First-principles data

AlNbTi4 in P3m1 was studied in GGA-PBEsol, where its bulk modulus equals 130 GPa.
Within r²SCAN, Ag2CuZn in Imm2 is found to have a nearest-neighbour Cu–Zn distance of 2.48 Å, a nearest-neighbour Cu–Ag distance of 2.69 Å and a nearest-neighbour Ag–Zn distance of 2.70 Å.
BaGa2IrMg in P4/mmm was studied in r²SCAN, where its nearest-neighbour Ir–Ga distance equals 2.43 Å, its nearest-neighbour Mg–Ir distance equals 2.52 Å and its nearest-neighbour Ba–Mg distance equals 3.43 Å.
AgGaIrRh in F-43m (on the lattice of IrRhZnGa) was studied in PET-OMAD-S (machine-learned potential), where its lowest optical phonon frequency at Γ (imaginary shown as negative) equals 164.8 cm^-1.